Simulation summary

compound	space group	theory	bulk modulus [GPa]
ordered Sn0.2Si0.8C	Imm2	DFT-PBEsol	201